Calculated properties

r²SCAN run on SrYCu2O5 [P4/mmm] finished: mean-field transition temperature T_MF = 452 K, Curie-Weiss temperature θ_CW = -189 K, bandwidth of the spin-wave dispersion = 436 meV, maximum magnon velocity = 57 km/s
r²SCAN run on LiSc2TaO6 [R3], +2.25% biaxial strain in the (0001) plane, other dimensions held finished: lowest ω_opt(Γ) (< 0 if imaginary) = 147.7 cm-1
r2SCAN+U run on F6LiMnNa2 [#14] finished: ΔE_hull = 12 meV atom⁻¹, density = 3.31 g cm⁻³
r²SCAN run on Au4Pd7Pt [#2] finished: Pd 4d projected DOS at the Fermi level (states/eV per Pd atom) = 1.31, Pt 5d projected DOS at the Fermi level (states/eV per Pt atom) = 2.02, Au 5d projected DOS at the Fermi level (states/eV per Au atom) = 0.26
r²SCAN run on AlCu2La2 [#15] finished: Cu quadrupolar coupling magnitude = 36.6 MHz, Cu NQR frequency ν_NQR (highest line) = 18.5 MHz, EFG V_zz (Al) = 0.53 ×10²¹ V/m², electric field gradient asymmetry η at the aluminum nucleus = 0.33, Al quadrupolar coupling magnitude = 1.87 MHz, Al NQR frequency ν_NQR (highest line) = 0.551 MHz
r2SCAN+rVV10 run on AgAu3Pt2(0 1 1) surface [#63] finished: WF = 5.07 eV
r2SCAN+rVV10 run on Ag3Br3F [#63] finished: distance between the nearest silver and fluorine atoms = 2.18 Å, distance between the nearest silver and bromine atoms = 2.70 Å
r²SCAN run on CoNi2 [I41/amd] finished: electronic density of states at the Fermi level N(E_F) = 0.78 per eV per atom
r²SCAN run on BeP2Zn2 [#122] finished: strain ε of the best symmetry-retaining coincidence lattice with Si(001) = 2.0 %, epitaxial strain on Si(001) (best simple symmetry-preserving lattice match) = 2.0 %, misfit strain for the best simple lattice match to Si(001) = 2.0 %
LDA run on PbHgSTe [Pmm2] finished: atomic volume = 33.3 A^3/atom
r²SCAN run on HgIn3Ir4 [#123] finished: density of states within about 0.2 eV of the Fermi energy = 0.244 states/eV per atom
r²SCAN run on AgGdO2 [#194] finished: per-atom electron population of the occupied Ag(4d) states = 9.7, silver 4d band centre (filled states only, valence band top at zero) = -2.48 eV, per-atom electron population of the occupied Gd(5d) states = 1.2, gadolinium 5d band centre (filled states only, valence band top at zero) = -2.70 eV, per-atom electron population of the occupied Gd(4f) states = 7.1, gadolinium 4f band centre (filled states only, valence band top at zero) = -2.43 eV
r2SCAN+rVV10 run on film of tetragonal AgAlTe2 (103) on monoclinic Ga2O3 (100) finished: W_sep = 0.39 J m⁻², d_min (film–substrate) = 1.83 Å, interface dipole (ID) = 0.66 eV
r²SCAN run on Al3Ga5Sr2 [#72] finished: ΔH_f = -0.42 eV per atom
r²SCAN run on AuCu2Y5 [#140] finished: Y 4d projected DOS at the Fermi level (states/eV per Y atom) = 1.27, Cu 3d projected DOS at the Fermi level (states/eV per Cu atom) = 0.12, Au 5d projected DOS at the Fermi level (states/eV per Au atom) = 0.079
rMS-RPBEl run on LaAg4Ga2 [I4/mmm] finished: density of states within about 0.2 eV of the Fermi energy = 0.383 states/eV per atom